When CuPt-ordered AsIn2Sb is calculated with r2SCAN+rVV10, the Bader volume averaged over In sites is 25.6 Å3, the Bader volume averaged over Sb sites is 39.8 Å3 and the Bader volume averaged over As sites is 34.5 Å3.

We ran r2SCAN on CaPdGa2Ge [Imm2] and found that its Vzz(Ca) is 0.41 ×10²¹ V/m², its Ca-site field-gradient asymmetry parameter is 0.10, its abs(CQ) for Ca is 0.406 MHz, its position of the highest-frequency peak in the calcium NQR spectrum is 0.087 MHz, its Vzz(Pd) is 2.98 ×10²¹ V/m² and its Pd-site field-gradient asymmetry parameter is 0.12.

We ran r2SCAN on ClO8Pr3Si2 [C2/c, no. 15] and found that its Pr a-axis RMS displacement at 298 K is 0.074 Å, its RMS atomic displacement (Pr, b axis, 298 K) is 0.073 Å, its r.m.s. amplitude of thermal vibration of Pr along the c-axis at T = 298 K is 0.068 Å, its Si a-axis RMS displacement at 298 K is 0.072 Å, its RMS atomic displacement (Si, b axis, 298 K) is 0.065 Å and its r.m.s. amplitude of thermal vibration of Si along the c-axis at T = 298 K is 0.062 Å.

When Cl8H2TcTl [C2/m, no. 12] is calculated with r2SCAN+rVV10, the band center ε_1s − E_VBM of occupied H states is -6.49 eV, the occupation n_3p per Cl atom is 5.3 and the band center ε_3p − E_VBM of occupied Cl states is -3.17 eV.

We ran r2SCAN+U+rVV10 on Cl8Fe2Ir [Cm, no. 8] and found that its ΔEf is -0.86 eV per atom.

When the Mo (110)/ML MoTe2 contact is calculated with r2SCAN+rVV10, the work of adhesion W_adh for rigid separation is 1.590 J m⁻², the monolayer–substrate separation is 2.616 Å, the contact work function is 4.770 eV and the shift of the vacuum level caused by the 2D overlayer is -0.525 eV.

We ran r2SCAN with HSE06 band edges on a Ge_i center in antifluorite magnesium germanide [Fm-3m, no. 225] (remark: further charges may be stable) and found that its trap level Et − Ev (+2/+1) is 0.47 eV, its trap depth Ec − Et (+2/+1) is 0.04 eV, its trap level Et − Ev (+1/0) is 0.50 eV and its trap depth Ec − Et (+1/0) is 0.01 eV.

We ran r2SCAN+rVV10 with HSE06 band edges on P-62m CaAgP(10-10) on P-3m1 MgCl2(0001) and found that its valence-band edge of CaAgP above that of MgCl2 is 6.32 eV and its conduction-band edge of CaAgP above that of MgCl2 is -0.541 eV.

We ran r2SCAN on Ge3HfO14Y4 [R-3m, no. 166] and found that its hole effective mass (harmonic mean over directions) is 1.734 m_e.

When antifluorite beryllium carbide is calculated with r2SCAN, the theoretical Eg^dir is 4.65 eV.

When FeN4SrTa2 [Cmcm, no. 63] is calculated with r2SCAN, the Bader volume averaged over Sr sites is 14.4 Å3, the Bader volume averaged over Fe sites is 9.0 Å3, the Bader volume averaged over Ta sites is 10.9 Å3 and the Bader volume averaged over N sites is 12.1 Å3.

We ran r2SCAN on Hf3Ga5 [Cmcm] and found that its Fermi-level density of states is 0.34 per eV per atom.

We ran r2SCAN on Mn3O6Sc [Ibca, no. 73] and found that its crystal density is 4.70 g cm⁻³, its decomposition energy (negative if stable) is 32 meV per atom and its E_coh is 5.58 eV per atom.

When B3CsO9Zn4 [P2/c, no. 13] (T = 600 K) is calculated with r2SCAN, the lattice thermal conductivity is 1.0 W m⁻¹ K⁻¹, the lattice thermal conductivity κl in the absence of isotopic disorder is 1.0 W m⁻¹ K⁻¹, the phonon thermal conductivity κph in grains of size 100 nm is 0.96 W m⁻¹ K⁻¹, the phonon thermal diffusivity Dph is 0.38 mm²/s, the CV/V is 2.74 MJ/(m³ K) and the heat-capacity-weighted relative anharmonic linewidth (% of phonon frequency) is 7.4.

We ran r2SCAN on F8InPb2Tl [P2/m, no. 10] and found that its effective mass of conduction electrons along a direction inclined 24° to the reciprocal lattice vector a* is 0.64 m_e, its electron mass 10° off the [10−1] direction is 1.1 m_e and its electron effective mass along b is 1.6 m_e.

We ran r2SCAN on Ag2Mg3Rh [P4/mmm, no. 123] and found that its rhodium 4d density of states at the Fermi energy per eV per rhodium atom is 0.30 and its silver 4d density of states at the Fermi energy per eV per silver atom is 0.028.

When CrI6NaRb2 [C2/m, no. 12] is calculated with r2SCAN+U+rVV10, the occupation n_4p per Rb atom is 6.0, the band center ε_4p − E_VBM of occupied Rb states is -10.21 eV, the occupation n_3d per Cr atom is 4.7, the band center ε_3d − E_VBM of occupied Cr states is -2.21 eV, the occupation n_5p per I atom is 5.5 and the band center ε_5p − E_VBM of occupied I states is -1.42 eV.

We ran r2SCAN on HfTiMoRh [P4mm] and found that its 11 component of the elastic stiffness tensor in Voigt notation is 245 GPa, its 12 component of the elastic stiffness tensor in Voigt notation is 188 GPa, its 13 component of the elastic stiffness tensor in Voigt notation is 123 GPa, its 33 component of the elastic stiffness tensor in Voigt notation is 314 GPa, its 44 component of the elastic stiffness tensor in Voigt notation is 61.3 GPa and its 66 component of the elastic stiffness tensor in Voigt notation is 66.2 GPa.

When Ag2BaSe2SiTe2 [C2, no. 5] is calculated with r2SCAN+rVV10, the shear modulus G is 13.8 GPa, the Young modulus is 36.3 GPa, the Poisson's ratio ν is 0.31, the crystal density is 5.80 g cm⁻³, the bulk modulus of elasticity is 29.7 GPa and the elastic anisotropy index Aᵁ is 1.3.

We ran r2SCAN on a N_C-P_Si pair in 4H-silicon carbide [P63mc, no. 186] and found that its trap level Et − Ev (+2/0) is 1.60 eV.

When Ni2RuRh5 [I4/mmm] is calculated with r2SCAN, the unscreened Drude ħω_p is 7.05 eV, the energy of the lowest-lying plasmon is 8.86 eV, the plasmonic FOM (−Re ε/Im ε) at 633 nm is 0.81, the solar absorptivity of the opaque material is 21 %, the daylight transmittance of a 10 nm film is 11 % and the spectral width of the hyperbolic regime is 0.00 eV.

When electrons in CuH [P63mc] is calculated with r2SCAN + spin-orbit coupling (remark: The undoped crystal's own electrons and holes change the coefficient by 10 μV/K or more up to 10¹⁸ per cm³ at 600 K and up to 10¹⁹ at 900 K, and the second set's often at heavier doping and lower temperature too. Those values hang on the gap, and on giving electrons and holes the same relaxation time. r2SCAN usually makes a gap too narrow. HSE06 gives these bands a gap of 1.46 eV), the maximum PF/τ at 300 K is 11 ×10¹⁰ W/(m K² s), the maximum PF/τ at 600 K is 29 ×10¹⁰ W/(m K² s) and the maximum PF/τ at 900 K is 51 ×10¹⁰ W/(m K² s).

When B2NbNi2 [Cmc21, no. 36] is calculated with r2SCAN, the 44 component of the elastic stiffness tensor in Voigt notation is 164 GPa, the 55 component of the elastic stiffness tensor in Voigt notation is 195 GPa and the 66 component of the elastic stiffness tensor in Voigt notation is 174 GPa.

We ran r2SCAN on Ba2GaMg6Zn [R-3m, no. 166] and found that its absorptive part of the interband relative permittivity at 0.5 eV is 37, its absorptive part of the interband relative permittivity at 0.75 eV is 45, its absorptive part of the interband relative permittivity at 1 eV is 45, its absorptive part of the interband relative permittivity at 1.25 eV is 41, its absorptive part of the interband relative permittivity at 1.5 eV is 34 and its absorptive part of the interband relative permittivity at 2 eV is 23.